Rh6FeIr [P-3m1]
functional: r²SCAN
volume of the conventional unit cell (Z = 2): 219.9 Å³